DFT results

r2SCAN+rVV10 gives glassy B58H22Si20 (1.544 g/cm3) (remark: a learned potential made the glass) a mean coordination number ⟨r⟩ of 5.429, an avg. bond length of 1.900 Å, a ΔE_f of 0.171 eV atom⁻¹ and a mean normal stress (positive in compression) of -1.595 GPa.